Computed values

FeHPO3 in P21 was studied in r2SCAN+U, where its cell volume V (12 atoms) equals 160.7 Å³.
Within r2SCAN+U, Fe3VO6 in R-3 is found to have a unit-cell volume (hexagonal axes, Z = 6) of 608.4 Å³ and a volume per atom of 10.14 Å³.
Within r2SCAN-L, VPt3Zn2 in P4/mmm is found to have a volume of the unit cell of 86.79 Å³ and a number of formula units Z of 1.
HfSr6O8 in Fm-3m, cubic was studied in r²SCAN, where its unit cell volume (Z = 4) equals 1040 Å³.
ICl in P21/c, monoclinic was studied in r2SCAN+rVV10, where its unit cell volume equals 533.4 Å³ and its number of atoms in the cell equals 16.
Within r²SCAN, M-TaYO4 is found to have a cell volume V (24 atoms) of 294.3 Å³.
Be15Ni8Hf6 in Fm-3m, cubic was studied in r²SCAN, where its unit cell volume (Z = 4) equals 1304 Å³.
Sc3In in Pm-3m was studied in r²SCAN, where its unit-cell volume (4 atoms) equals 92.68 Å³.
Within HSE06, In2Ta3Se6 in R32, rhombohedral (remark: doubtful: this method may have relaxed the cell to another structure than the given one) is found to have a unit cell volume (hexagonal axes, 33 atoms) of 807.7 Å³.
WC-type NbN was studied in SevenNet-0 (machine-learned potential), where its unit cell volume equals 22.17 Å³, its number of atoms in the cell equals 2 and its volume per atom equals 11.09 Å³.
TiV2Mo in Fm-3m was studied in HSE06, where its cell volume V equals 231.0 Å³ and its number of atoms in the cell equals 16.
InZnAsTe in R3m, rhombohedral was studied in HSEsol, where its unit cell volume (hexagonal axes, Z = 3) equals 333.8 Å³ and its volume per atom equals 27.82 Å³.
C15 V2Hf in Fd-3m, cubic was studied in HSE06+D3, where its volume of the unit cell (24 atoms) equals 392.6 Å³.
BaCdTe2 in I4/mcm was studied in r2SCAN+rVV10, where its cell volume V (Z = 4) equals 529.3 Å³.
BiSn3Ni4Ba2 in P-4m2, tetragonal was studied in LDA, where its cell volume V equals 212.7 Å³ and its number of atoms in the cell equals 10.
Al3Ta in Pm-3m, cubic was studied in r²SCAN, where its unit cell volume (Z = 1) equals 62.64 Å³.
Within PET-OMAD-S (machine-learned potential), AlGaAg2Se4 in I-4, tetragonal is found to have a volume of the unit cell of 387.0 Å³ and a number of formula units Z of 2.
RhInF6 in R-3, rhombohedral was studied in LDA, where its volume of the unit cell (hexagonal axes) equals 286.9 Å³ and its number of atoms in the cell equals 24.
Within r²SCAN, CoAsTe in P213 is found to have a volume of the conventional unit cell of 214.8 Å³, a number of formula units Z of 4 and a volume per atom of 17.90 Å³.
ZnAg2MgCa in F222, orthorhombic was studied in BEEF-vdW, where its unit cell volume (Z = 4) equals 458.5 Å³.
TaCsS3 in Cmc21, orthorhombic was studied in r2SCAN+rVV10, where its cell volume V equals 557.8 Å³ and its number of atoms in the cell equals 20.
YZrZnCd in I4/mmm was studied in HSE06, where its conventional cell volume (16 atoms) equals 356.2 Å³ and its volume per atom equals 22.26 Å³.
Within PET-MAD-S 1.6 (machine-learned potential), Nb2V2CN3 in Imm2 is found to have a conventional cell volume of 158.8 Å³ and a number of formula units Z of 2.
CoAlTeSe in P3m1, trigonal was studied in PET-OMat-S (machine-learned potential), where its unit cell volume (4 atoms) equals 77.93 Å³.
Within r²SCAN, InLiNa2F6 in Fm-3m, cubic is found to have a conventional cell volume (40 atoms) of 519.1 Å³.
Within r2SCANh, Hg3Tl2S4 in C2/c, monoclinic is found to have a unit cell volume of 967.7 Å³ and a number of formula units Z of 4.
Within r2SCAN+D3(BJ), Al is found to have a cell volume V (4 atoms) of 62.32 Å³ and a volume per atom of 15.58 Å³.
ZnTl2SiTe4 in I-42m, tetragonal was studied in r2SCAN+rVV10, where its volume of the conventional unit cell (16 atoms) equals 483.7 Å³ and its volume per atom equals 30.23 Å³.
Al2Ir3Mo in P4/mmm, tetragonal was studied in HSE12s, where its cell volume (Z = 1) equals 81.43 Å³.
Within r2SCANh, Sc2SrTe4 in Pnma, orthorhombic is found to have a conventional cell volume (28 atoms) of 870.0 Å³.
Within LDA, ZrSnS4 in P2/m is found to have a unit cell volume (Z = 1) of 127.0 Å³.
Within revPBE+D3, tetragonal TlSe is found to have a cell volume V (16 atoms) of 445.6 Å³.